DFT results

formula, space group, system, theory, remark, result
monoclinic Cu4KAsS4, P2_1, -, r2SCAN-L, -, ΔEf -0.4 eV atom⁻¹
monoclinic Au4Cr, C2/m, under biaxial strain of +3% in the (001) plane, HSE06, -, average volume per atom 18 Å3/atom
orthorhombic RhNiCa2N2, Pmmm, -, r2SCAN, -, C44 40.1 GPa; C55 41.0 GPa; C66 33.7 GPa
R-3m PtCoO2(11-20) on I4/mmm Ba2PbO4(001), -, -, r2SCAN+rVV10, -, minimum interfacial distance 1.80 Å; interfacial dipole 2.19 eV
monoclinic Cd4MgS3Se2, C2/m, -, HSE06, -, theoretical lowest direct bandgap 0.976 eV
CaGd2O4, Pnma, -, r2SCAN, -, B/G ratio 1.74; speed of sound (longitudinal) 4.95 km/s; sound velocity vT (shear mode) 2.82 km/s; mean acoustic wave velocity 3.14 km/s; Debye temperature θD 386 K; theoretical minimum κL 1.0 W m-1 K-1
Rb2PdF6, Fm-3m, interstitial H, r2SCAN with HSE06 band edges, -, ZPL for capture of a valence-band hole (initial charge state 0) 2.37 eV; reorganisation energy λ for hole capture by a centre of charge 0 1.31 eV; PL band maximum ħω_max for radiative capture of a VBM hole in charge state 0 1.07 eV; emission FWHM at 300 K for hole capture in charge state 0 0.65 eV
orthorhombic SO2 (sulfurous anhydride), Aea2, -, rev-vdW-DF2, -, bulk modulus B 10 GPa
orthorhombic Sn2NpS4, Cmmm, -, r2SCAN+rVV10, -, plasma frequency 0.62 eV; root mean square (RMS) electron velocity on the Fermi surface 2.26 ×10⁵ m/s; ρ0λ product 465 ×10⁻¹⁶ Ω m²; smallest intraband plasma frequency 0.38 eV; largest intraband plasma frequency 0.83 eV; ρλ along the most favorable axis 314 ×10⁻¹⁶ Ω m²
tetragonal Al3AgCu2, P4/mmm, -, r2SCAN+rVV10, -, average volume per atom 14 Å3/atom
rhombohedral Al3AuHf2, R-3m, -, r2SCAN, -, D(EF) 0.44 per eV per atom
orthorhombic Cu2Fe2Si, Cmcm, -, r2SCAN, -, largest site-resolved magnetic moment 2.87 Bohr magnetons; saturation magnetization 1.01 T; absolute value of the spin polarization at EF 11 %; E(lowest non-FM order) − E(FM) 21 meV per magnetic atom
monoclinic SnGaZn4Y6, C2/m, -, PBEsol, without LO-TO splitting, top zone-centre optical mode 185 cm^-1
rhombohedral CuGePS, R3m, vacancy on the Cu sublattice, r2SCAN with HSE06 band edges, -, acceptor ionization energy (0/−) 0.05 eV; (0/−) acceptor level below the conduction band 0.59 eV
CrS, P63/mmc, (110) surface, r2SCAN, -, E_surf 0.5 J m-2
monoclinic Sn2CaSrTe4, P2/m, 300 K, r2SCAN+rVV10, -, "a-axis lattice thermal conductivity of a single 100 nm grain 1.2 W m-1 K-1; single-grain lattice thermal conductivity κl (b axis, 100 nm grain) 1.2 W m-1 K-1; grain-interior phonon thermal conductivity parallel to c at 100 nm grain size 1.2 W m-1 K-1"
monoclinic Au2Pd2Mn, C2/m, -, r2SCAN, -, net magnetic moment μ 0.0 Bohr magnetons per atom
Fd-3m YIr2(110) on Fm-3m Al(110), -, -, r2SCAN+rVV10, -, ideal work of separation 4.53 J m-2; minimum interfacial distance 2.36 Å; Φ(film) − Φ(substrate) 0.296 eV
orthorhombic V4Ag3CuO12, Immm, -, PBEsol+DMFT, -, maximum long-time d-shell magnetic moment in the paramagnetic phase 0.771 Bohr magnetons; highest instantaneous on-site magnetic moment of the d electrons 1.525 Bohr magnetons; quasi-particle mass in units of the bare band mass 2.383
Tl(0001) on Si3N4(10−10) (β-silicon nitride structure), -, -, r2SCAN+rVV10 with HSE06 band edges, -, electron Schottky barrier 3.73 eV
LaPtSnH2, P63/mmc, -, r2SCAN, -, Im ε_inter at ħω = 3 eV 10; Im ε_inter at ħω = 5 eV 6.5
hexagonal GaMn4MgC2, P-6m2, -, r2SCAN, -, 400–700 nm absorption cross section per volume of a sphere in water in the small-particle limit 14 μm²/μm³; 700–1350 nm absorption cross section per volume of a sphere in water in the small-particle limit 5.3 μm²/μm³
cubic Al6Cd4O12S, I-43m, valence-band holes, r2SCAN + spin-orbit coupling, "The holes are so heavy that they may hop rather than move in bands, which the calculation assumes", Seebeck coefficient at 600 K and a carrier concentration of 1e+18 cm⁻³ 920 μV/K; Seebeck coefficient at 600 K and a carrier concentration of 1e+19 cm⁻³ 722 μV/K; Seebeck coefficient at 600 K and a carrier concentration of 1e+20 cm⁻³ 524 μV/K; Seebeck coefficient at 600 K and a carrier concentration of 1e+21 cm⁻³ 325 μV/K
cubic AlIrFeMn, F-43m, -, r2SCAN, -, Im ε_inter at ħω = 3 eV 20; Im ε_inter at ħω = 5 eV 7.7